Simulation summary

When K_Ba in Ba1 F2 O7 Si2 Y2 (space group P-1, No. 2) is calculated with r²SCAN with HSE06 band edges (remark: further charges may be stable), the unpaired electrons (charge 0) is 1 and the unpaired electrons (charge -1) is 0.00.